Task: estimate the DFT (r2SCAN) result for Nb1 W3 [Immm] (at 8 GPa).
Answer: lowest ω_opt(Γ) (< 0 if imaginary) 160.2 cm⁻¹